DFT results

crystal	space group	theory	remark	Sc₃AuO₆–In₃AuO₆ mixing energy (P1̄ endmembers as reference) [meV/atom]
Sc2InAuO6	P-1	HSE06	doubtful: it includes the strain energy of another functional's geometry	0.717